Computed values

[DFT (r2SCAN)] Ti2NbB4 in Imm2: density = 5.54 g/cm³, energy above competing phases = 0 meV/atom, cohesive energy = 6.78 eV/atom, states at Fermi level = 0.26 per eV per atom
[DFT (r2SCAN)] LaRuSi3 in I4mm, tetragonal: density = 5.94 g/cm³, energy above competing phases = 4 meV/atom, cohesive energy = 5.58 eV/atom, states at Fermi level = 0.37 per eV per atom